- NiPS(210) slab (P2_13, no. 198), terminated by S (out of PS) over Ni, P (out of PS) and PS: DFT (r2SCAN) average surface stress (fxx + fyy)/2 (positive in tension) 1.7 N/m
- WAs2 (C2/m), (001) surface, ending in As over W: DFT (r2SCAN) average surface stress (fxx + fyy)/2 (positive in tension) 2.0 N/m
- ScNi2Si2 (I4/mmm), (101) surface, ending in half a plane of Sc over Ni: DFT (r2SCAN) average surface stress (fxx + fyy)/2 (positive in tension) 0.4 N/m
- AlNiNd(10-10) slab (P-62m, no. 189), terminated by Nd over Ni: DFT (r2SCAN) average surface stress (fxx + fyy)/2 (positive in tension) 1.0 N/m
- AlNb4C3 MAX phase(10-10) slab, terminated by Nb2AlC2 over Nb4C2: DFT (r2SCAN) average surface stress (fxx + fyy)/2 (positive in tension) 1.1 N/m
- Ti5C4N(0001) slab (R-3m, no. 166), terminated by a half-occupied layer of N over Ti: DFT (r2SCAN) average surface stress (fxx + fyy)/2 (positive in tension) -3.3 N/m
- CrF5(110) slab (Pbcm, no. 57), terminated by F over 2 F: r2SCAN+U+rVV10 average surface stress (fxx + fyy)/2 (positive in tension) 0.0 N/m
- rock-salt CeN(111) slab, terminated by a half-occupied layer of N over Ce: DFT (r2SCAN) average surface stress (fxx + fyy)/2 (positive in tension) -1.1 N/m
- AlY2(100) slab (Pnma, no. 62), terminated by Y over Y and Al: DFT (r2SCAN) average surface stress (fxx + fyy)/2 (positive in tension) 1.0 N/m
- AlTiRh2(101) slab (I4/mmm, no. 139), terminated by a half-occupied layer of Ti over Rh: DFT (r2SCAN) average surface stress (fxx + fyy)/2 (positive in tension) 1.5 N/m
- ZnC2O4 (P21/c), (010) surface, ending in 2 O over C: DFT (r2SCAN) average surface stress (fxx + fyy)/2 (positive in tension) 0.5 N/m
- Sn2Pr(001) slab (Cmmm, no. 65), terminated by a half-occupied layer of Sn over Pr2Sn: DFT (r2SCAN) average surface stress (fxx + fyy)/2 (positive in tension) 0.2 N/m
- Ag2HgSiO4 (Fmm2), (100) surface, ending in half a plane of Ag over O: DFT (r2SCAN) average surface stress (fxx + fyy)/2 (positive in tension) 0.4 N/m
- Ga4V2Zr(100) slab (I4/mmm, no. 139), terminated by 2 Ga over ZrV2: DFT (r2SCAN) average surface stress (fxx + fyy)/2 (positive in tension) 2.8 N/m
- ZrCu2F8(001) slab (I222, no. 23), terminated by Cu over 2 F: DFT (r2SCAN) average surface stress (fxx + fyy)/2 (positive in tension) 0.0 N/m
- Co2PrB2C(101) slab (I4/mmm, no. 139), terminated by a half-occupied layer of Pr over Co: DFT (r2SCAN) average surface stress (fxx + fyy)/2 (positive in tension) -0.1 N/m
- Ti2B3(001) slab (Cmcm, no. 63), terminated by Ti2B3 over Ti2B3: DFT (r2SCAN) average surface stress (fxx + fyy)/2 (positive in tension) 4.3 N/m
- SrCa2V2O8 (R-3), (0001) surface, ending in Ca over 3 O: DFT (r2SCAN) average surface stress (fxx + fyy)/2 (positive in tension) -0.2 N/m
- YbMg2Sb2 (P-3m1), (0001) surface, ending in Mg over Sb: r2SCAN+rVV10 average surface stress (fxx + fyy)/2 (positive in tension) 0.2 N/m
- Zn4Se3S (R3m), (11-20) surface, ending in Zn4Se3S over Zn4Se3S: DFT (r2SCAN) average surface stress (fxx + fyy)/2 (positive in tension) 0.3 N/m
- C15 Ni2Y(100) slab, terminated by a half-occupied layer of Y over 2 Ni: DFT (r2SCAN) average surface stress (fxx + fyy)/2 (positive in tension) 1.9 N/m
- BeCu2SiTe4(102) slab (I-42m, no. 121), terminated by BeCu2SiTe4 over BeCu2SiTe4: r2SCAN+rVV10 average surface stress (fxx + fyy)/2 (positive in tension) 0.9 N/m
- CuPrGe2(131) slab (Cmcm, no. 63), terminated by Cu over Ge: DFT (r2SCAN) average surface stress (fxx + fyy)/2 (positive in tension) 2.0 N/m
- WSc6O12(11-20) slab (R-3, no. 148), terminated by Sc over O, O, Sc and O: DFT (r2SCAN) average surface stress (fxx + fyy)/2 (positive in tension) 0.3 N/m
- L21 InAu2Sc(111) slab, terminated by a half-occupied layer of In over Au: DFT (r2SCAN) average surface stress (fxx + fyy)/2 (positive in tension) 1.8 N/m
- Ga4Pt13Y6(211) slab (Im-3m, no. 229), terminated by a half-occupied layer of Ga over Y: DFT (r2SCAN) average surface stress (fxx + fyy)/2 (positive in tension) 0.9 N/m
- ZrIrSi (Pnma), (001) surface, ending in Zr over Si: DFT (r2SCAN) average surface stress (fxx + fyy)/2 (positive in tension) 3.1 N/m
- Sn2NiCa2(010) slab (C2/m, no. 12), terminated by Sn2NiCa2 over Sn2NiCa2: DFT (r2SCAN) average surface stress (fxx + fyy)/2 (positive in tension) 0.6 N/m
- Au2Hf(001) slab (I4/mmm, no. 139), terminated by Au over Hf: DFT (r2SCAN) average surface stress (fxx + fyy)/2 (positive in tension) 3.3 N/m
- PrNaTe2(210) slab (Fd-3m, no. 227), terminated by PrNaTe2 over PrNaTe2: r2SCAN+rVV10 (remark: 4f levels left out) average surface stress (fxx + fyy)/2 (positive in tension) 0.2 N/m
- La2Y3Ni2 (C2/m), (001) surface, ending in Y over Ni: DFT (r2SCAN) average surface stress (fxx + fyy)/2 (positive in tension) 0.4 N/m
- CrAg2O2(10-10) slab (P-3m1, no. 164), terminated by AgO over Cr: DFT (r2SCAN) average surface stress (fxx + fyy)/2 (positive in tension) 0.7 N/m